At the HSE06 + spin-orbit coupling level, holes in SbO2 (space group Pnna) shows a maximum S²σ/τ at 300 K of 9.8 ×10¹⁰ W/(m K² s), a maximum S²σ/τ at 600 K of 17 ×10¹⁰ W/(m K² s) and a maximum S²σ/τ at 900 K of 20 ×10¹⁰ W/(m K² s).
According to HSE06 + spin-orbit coupling, holes in Ga₂Se₂Te (space group I4₁md) has a highest power factor normalised by the relaxation time at 300 K with a Seebeck coefficient of magnitude no less than 100 microvolts per K of 2.5 ×10¹⁰ W/(m K² s).
At the HSE06 + spin-orbit coupling level, holes in CaIr2P2 (space group P3221) shows a maximum S²σ/τ at 300 K of 16 ×10¹⁰ W/(m K² s), a maximum S²σ/τ at 600 K of 30 ×10¹⁰ W/(m K² s) and a maximum S²σ/τ at 900 K of 38 ×10¹⁰ W/(m K² s).
According to r²SCAN + spin-orbit coupling, electrons in AgAlSe2 (space group P-4m2) has a maximum S²σ/τ at 300 K of 1.6 ×10¹⁰ W/(m K² s), a maximum S²σ/τ at 600 K of 4.5 ×10¹⁰ W/(m K² s) and a maximum S²σ/τ at 900 K of 8.0 ×10¹⁰ W/(m K² s).